First-principles data

Ag2CrF6 (P-1) by r2SCAN+U -> volume magnetization μ_0M 0.19 T, spin polarisation at the Fermi level 100 %